Computed values

Calculations on Hf2IrAl3 [R-3m] with DFT (r2SCAN) yield a cell volume (hexagonal axes, 18 atoms) of 298.8 Å³.
With DFT (r2SCAN), we obtain for Y8CoNi8Bi7 [F-43m] a volume of the conventional unit cell (96 atoms) of 2120 Å³.
With DFT (r2SCAN), we obtain for Y5Pd2Bi [I4/mcm] a unit cell volume of 841.3 Å³ and a number of atoms in the cell of 32.
With DFT (r2SCAN), we obtain for YAuTe2 [R-3m] a unit-cell volume (hexagonal axes, Z = 3) of 447.8 Å³.
Calculations on Sc2Fe3Al9 [C2/c] with DFT (r2SCAN) yield a conventional cell volume (56 atoms) of 853.4 Å³.
Calculations on LaYSb2Te2 [P4mm] with r²SCAN+rVV10 yield a volume of the conventional unit cell (Z = 1) of 176.9 Å³ and a volume per atom of 29.49 Å³.
Calculations on Cu7P [Fm-3m] with DFT-PBEsol yield a conventional cell volume (32 atoms) of 365.7 Å³ and a volume per atom of 11.43 Å³.
Calculations on MnNiAl2 [R-3m] with DFT (r2SCAN) yield a cell volume (hexagonal axes) of 306.5 Å³ and a number of atoms in the cell of 24.
Calculations on NaBi2IrO6 [P21/c] with DFT (r2SCAN) yield a unit cell volume (Z = 2) of 272.8 Å³.
With DFT (r2SCAN), we obtain for ThPtGe [P63/mmc] a cell volume V (Z = 2) of 131.2 Å³ and a volume per atom of 21.86 Å³.
Calculations on InPd2SbBi [C2/m] with hybrid DFT (HSE06) yield a cell volume V of 451.5 Å³ and a number of formula units Z of 4.
With PBE+U, we obtain for K2NiZnF6 [P4/mmm] a cell volume (Z = 1) of 137.6 Å³.
With r²SCAN+U, we obtain for Li3Fe2O6 [C2/m] a unit-cell volume (22 atoms) of 199.5 Å³ and a volume per atom of 9.070 Å³.
With DFT (r2SCAN), we obtain for Cu2SiP2 [I-42d] a unit-cell volume (20 atoms) of 312.3 Å³.
With PET-OMAD-S (machine-learned potential), we obtain for ZrSi [P63/mmc] a volume of the conventional unit cell (Z = 2) of 79.65 Å³.
Calculations on ZrO2 [P4/nbm] with DFT (r2SCAN) yield a cell volume V of 134.2 Å³ and a number of atoms in the cell of 12.